Calculated properties

crystal	space group	functional	remark	magnetic moment [μB per formula unit]
LuNaSe₂	P6₃/mmc, #194	r2SCAN	-	0.00
OsSi₃W	I4mm, #107	r2SCAN	-	0.00
SnC2	Pa-3	r2SCAN	-	0.00
C₁₄H₁₈Cu₂N₂O₁₄	P1̄, #2	r2SCAN+rVV10	-	0.00
TiTa4Fe5	P4/mmm	r2SCAN	doubtful	5.34
Cl₃RbV	P6₃/mmc, #194	r2SCAN+rVV10	-	0.00
Ca₂EuSn₄	Immm, #71	HSE06	another spin order may be lower	7.08
Fe₃Mn₂Ni₅	P4/mmm, #123	PBEsol+SOC	another spin order may be lower	12.85
Ga₂GeV₅	I4/mcm, #140	r2SCAN	-	0.00
indium mononitride	-	r2SCAN	-	0.00
NaRuO2	R-3m	optB88-vdW	-	1.0
LaSe₂Tl	R3̄m, #166	r2SCAN	-	0.00
TaNiP	Pnma	PBE	-	0.00
β-boric oxide	Cmc2₁, #36	r2SCAN	-	0.00
CuAs2O4	P42/mbc	rVV10	in its own antiferromagnetic order	0.00
Mg₂O₈Ti₃	P31c, #159	r2SCAN+rVV10	-	0.00
Co9Ag	Amm2	PBE	another spin order may be lower	14.83
BO₅Ti₂	C2/c, #15	PBE	-	1.00
Ag₅O₆Se	C2/m, #12	r2SCAN	-	0.00
KS₄SnY	P1̄, #2	HSEsol	-	0.00
Co₃Fe₄Pd	P4/mmm, #123	PBEsol	another spin order may be lower	16.82
NdYSeS2	Pnma	HSE06+D3	4f moments left out	0.00
FeLiMo₂O₈	C2/m, #12	r2SCAN+U	-	0.00
CuNaO₆Ru₂	C2/m, #12	r2SCAN+rVV10	-	0.00
ScMg3Ni4	P4/mmm	r2SCAN	-	0.74
CrFe5Tl2	I4/mmm	LDA	another spin order may be lower	10.22
Lu7InTa8O32	C2	r2SCANh	-	0.00
CoFe₂Ni₃	Cmmm, #65	r2SCAN	-	9.83
TiNb6MoO20	Pm	rev-vdW-DF2	-	0.00
Mn2CoO3	Immm	PBEsol	another spin order may be lower	11.36
MgO₃Zn₂	Cmc2₁, #36	r2SCAN	-	0.00
FeRu₂Si	Fm3̄m, #225	RPBE	-	3.91